At the DFT-r2SCAN level, AgGa4Al7 (P-3m1) shows a Drude plasma frequency of 9.12 eV, a v_F,rms of 11.8 ×10⁵ m/s, a ρ_0 × λ of 7.53 ×10⁻¹⁶ Ω m², a lowest Drude plasma frequency of 8.58 eV, a largest principal value of ω_p of 9.38 eV and a product of bulk resistivity and mean free path (ρ_0λ) along the optimal axis of 7.04 ×10⁻¹⁶ Ω m². According to DFT-r2SCAN, As₂FeHf₃Sc₃ (P6̄2m, #189) has a Drude plasma frequency of 2.32 eV, a v_F,rms of 2.64 ×10⁵ m/s, a ρ_0 × λ of 25.4 ×10⁻¹⁶ Ω m², a lowest Drude plasma frequency of 1.70 eV, a largest principal value of ω_p of 3.22 eV and a product of bulk resistivity and mean free path (ρ_0λ) along the optimal axis of 13.9 ×10⁻¹⁶ Ω m². At the DFT-r2SCAN level, InNSc₂ (P6₃/mmc, #194) shows a Drude plasma frequency of 4.26 eV, a v_F,rms of 4.66 ×10⁵ m/s, a ρ_0 × λ of 13.6 ×10⁻¹⁶ Ω m², a lowest Drude plasma frequency of 1.88 eV, a largest principal value of ω_p of 5.04 eV and a product of bulk resistivity and mean free path (ρ_0λ) along the optimal axis of 9.90 ×10⁻¹⁶ Ω m². At the DFT-r2SCAN level, hexagonal Mg₂Ni (P6₂22, #180) shows a Drude plasma frequency of 4.04 eV, a v_F,rms of 4.73 ×10⁵ m/s, a ρ_0 × λ of 15.4 ×10⁻¹⁶ Ω m², a lowest Drude plasma frequency of 3.64 eV, a largest principal value of ω_p of 4.72 eV and a product of bulk resistivity and mean free path (ρ_0λ) along the optimal axis of 12.1 ×10⁻¹⁶ Ω m². At the DFT-r2SCAN level, CrCuPt₂ (P4/mmm, #123) shows a Drude plasma frequency of 5.03 eV, a v_F,rms of 5.60 ×10⁵ m/s, a ρ_0 × λ of 11.9 ×10⁻¹⁶ Ω m², a lowest Drude plasma frequency of 4.69 eV, a largest principal value of ω_p of 5.19 eV and a product of bulk resistivity and mean free path (ρ_0λ) along the optimal axis of 11.5 ×10⁻¹⁶ Ω m². According to DFT-r2SCAN, Ba₂MgSn₄Zn₃ (P4̄m2, #115) has a Drude plasma frequency of 4.35 eV, a v_F,rms of 9.50 ×10⁵ m/s, a ρ_0 × λ of 28.0 ×10⁻¹⁶ Ω m², a lowest Drude plasma frequency of 1.21 eV, a largest principal value of ω_p of 5.25 eV and a product of bulk resistivity and mean free path (ρ_0λ) along the optimal axis of 19.7 ×10⁻¹⁶ Ω m². At the DFT-r2SCAN level, ErHg (Pm3̄m, #221) shows a Drude plasma frequency of 5.11 eV, a v_F,rms of 6.35 ×10⁵ m/s and a ρ_0 × λ of 12.4 ×10⁻¹⁶ Ω m². According to DFT-r2SCAN, NdCoSi (P4/nmm) has a Drude plasma frequency of 2.28 eV, a v_F,rms of 3.37 ×10⁵ m/s, a ρ_0 × λ of 35.5 ×10⁻¹⁶ Ω m², a lowest Drude plasma frequency of 1.67 eV, a largest principal value of ω_p of 2.53 eV and a product of bulk resistivity and mean free path (ρ_0λ) along the optimal axis of 29.6 ×10⁻¹⁶ Ω m². At the DFT-r2SCAN level, Co₉Cr₂Fe (P4/mmm, #123) shows a Drude plasma frequency of 3.70 eV, a v_F,rms of 2.67 ×10⁵ m/s, a ρ_0 × λ of 11.5 ×10⁻¹⁶ Ω m², a lowest Drude plasma frequency of 3.43 eV, a largest principal value of ω_p of 3.83 eV and a product of bulk resistivity and mean free path (ρ_0λ) along the optimal axis of 10.5 ×10⁻¹⁶ Ω m². At the DFT-r2SCAN level, HfCoB3 (Cmcm) shows a Drude plasma frequency of 2.52 eV, a v_F,rms of 3.94 ×10⁵ m/s, a ρ_0 × λ of 32.6 ×10⁻¹⁶ Ω m², a lowest Drude plasma frequency of 2.31 eV, a largest principal value of ω_p of 2.76 eV and a product of bulk resistivity and mean free path (ρ_0λ) along the optimal axis of 26.2 ×10⁻¹⁶ Ω m². According to DFT-r2SCAN, PaPdSi (P3m1, #156) has a Drude plasma frequency of 2.70 eV, a v_F,rms of 2.36 ×10⁵ m/s, a ρ_0 × λ of 17.8 ×10⁻¹⁶ Ω m², a lowest Drude plasma frequency of 2.00 eV, a largest principal value of ω_p of 3.71 eV and a product of bulk resistivity and mean free path (ρ_0λ) along the optimal axis of 9.93 ×10⁻¹⁶ Ω m². At the DFT-r2SCAN level, Sc5Pd2Pt5 (C2/m) shows a Drude plasma frequency of 3.80 eV, a v_F,rms of 4.34 ×10⁵ m/s, a ρ_0 × λ of 16.2 ×10⁻¹⁶ Ω m², a lowest Drude plasma frequency of 3.35 eV, a largest principal value of ω_p of 4.13 eV and a product of bulk resistivity and mean free path (ρ_0λ) along the optimal axis of 13.7 ×10⁻¹⁶ Ω m².